DFT-PBEsol run on ordered Ba₀.₂₅Ca₀.₇₅S (Cmmm), Imma order finished: energy relative to the Cmmm order = 0.001 meV/atom